Q: What does Monte Carlo on r2SCAN's valleys give for hexagonal GaN (bands: r2scan, direction: fastest, kelvin: 300, field: 300, length: 50)?
A: The maximum drift velocity of electrons is 3.35 10⁷ cm/s, the field at which electrons reach 90% of their maximum velocity is 130 kV/cm, the field at the electrons' peak velocity is 180 kV/cm, the fall of the electrons' velocity between the field of its maximum and twice that field is 36 %, the drift velocity of electrons at 300 kV/cm is 2.47 10⁷ cm/s and the mean energy of electrons at 300 kV/cm is 1.555 eV.